[hybrid DFT (HSE06)] cubic yttrium(III) oxide (Ia-3), O vacancy neighboring N substituting for O (VO–NO): (-1/0) thermodynamic transition level above the valence band edge = 4.55 eV, (-1/0) thermodynamic transition level below the conduction band edge = 1.11 eV, (-2/-1) thermodynamic transition level above the valence band edge = 5.61 eV, (-2/-1) thermodynamic transition level below the conduction band edge = 0.05 eV
[hybrid DFT (HSE06)] anatase titania, Y substituting for Ti neighboring Y substituting for Ti (YTi–YTi): (-1/0) thermodynamic transition level above the valence band edge = 1.09 eV, (-1/0) thermodynamic transition level below the conduction band edge = 2.56 eV, (-2/-1) thermodynamic transition level above the valence band edge = 1.11 eV, (-2/-1) thermodynamic transition level below the conduction band edge = 2.54 eV
[r²SCAN+rVV10 with HSE06 band edges] BaCu2GeSe4 (P3121), H interstitial defect (H(i)) (remark: further charges may be stable): (-1/+1) thermodynamic transition level above the valence band edge = 0.65 eV, (-1/+1) thermodynamic transition level below the conduction band edge = 1.02 eV
[hybrid DFT (HSE06)] AgZnInSe3 (Cm), Se vacancy (VSe), site 2a: 0.5 0 0.27 (remark: further charges may be stable): (0/+2) thermodynamic transition level above the valence band edge = 0.17 eV, (0/+2) thermodynamic transition level below the conduction band edge = 0.78 eV
[r²SCAN with HSE06 band edges] Be2GeSiAs4 (I-4), H interstitial defect (H(i)): (-1/+1) thermodynamic transition level above the valence band edge = 0.75 eV, (-1/+1) thermodynamic transition level below the conduction band edge = 0.51 eV
[hybrid DFT (HSE06)] epsilon-bismuth trioxide, Bi vacancy (VBi): (+2/+3) thermodynamic transition level above the valence band edge = 0.54 eV, (+2/+3) thermodynamic transition level below the conduction band edge = 2.73 eV, (+1/+2) thermodynamic transition level above the valence band edge = 0.70 eV, (+1/+2) thermodynamic transition level below the conduction band edge = 2.57 eV, (0/+1) thermodynamic transition level above the valence band edge = 1.20 eV, (0/+1) thermodynamic transition level below the conduction band edge = 2.07 eV
[hybrid DFT (HSE06)] La4Zr3O12 (P1), O self-interstitial (O(i)) (remark: further charges may be stable): (-2/0) thermodynamic transition level above the valence band edge = 1.54 eV, (-2/0) thermodynamic transition level below the conduction band edge = 3.93 eV
[r²SCAN with HSE06 band edges] ordered ZnSe0.5S0.5 (P-4m2), Li substituting for Zn (LiZn) (remark: further charges may be stable): (-1/0) thermodynamic transition level above the valence band edge = 0.40 eV, (-1/0) thermodynamic transition level below the conduction band edge = 2.36 eV
[DD-RSH-CAM] ordered In0.5Al0.5As (R3m), As on the In site (AsIn): (+1/+2) thermodynamic transition level above the valence band edge = 0.46 eV, (+1/+2) thermodynamic transition level below the conduction band edge = 1.06 eV, (0/+1) thermodynamic transition level above the valence band edge = 0.84 eV, (0/+1) thermodynamic transition level below the conduction band edge = 0.69 eV
[hybrid DFT (HSE06)] kieserite (MgSO4·H2O), Li substituting for Mg (LiMg) (remark: further charges may be stable): (-1/0) thermodynamic transition level above the valence band edge = 0.78 eV, (-1/0) thermodynamic transition level below the conduction band edge = 6.89 eV
[PBE0] monoclinic HfO2 (P21/c), N on O's site next to a vacancy of O (remark: the host may rearrange around N_O–v_O(+7); N_O–v_O(+7) may not be converged; N_O–v_O(+6) may not be converged): (+6/+7) thermodynamic transition level above the valence band edge = 0.62 eV
[DD-RSH-CAM] CdGa4As4S (R3m), As vacancy (VAs), site 3a: 0 0 0.05 (remark: further charges may be stable): (+1/+3) thermodynamic transition level above the valence band edge = 0.25 eV, (+1/+3) thermodynamic transition level below the conduction band edge = 1.18 eV, (-1/+1) thermodynamic transition level above the valence band edge = 1.10 eV, (-1/+1) thermodynamic transition level below the conduction band edge = 0.33 eV